First-principles data

We ran DFT-PBEsol on Cs4HfGeCl12 (R-3m) and found that its unit-cell volume (hexagonal axes, Z = 3) is 1631 Å³.
When RuCo3Ni (R3m) is calculated with PET-OMat-S (machine-learned potential), the volume of the unit cell (hexagonal axes) is 174.3 Å³ and the number of atoms in the cell is 15.
We ran r²SCAN+rVV10 on Sr2AuSb (Fm-3m) and found that its volume of the unit cell (16 atoms) is 480.8 Å³ and its volume per atom is 30.05 Å³.
When bismuth nickel oxide (P4mm) is calculated with DFT-PBE, the volume of the unit cell is 58.97 Å³, the number of formula units Z is 1 and the volume per atom is 11.79 Å³.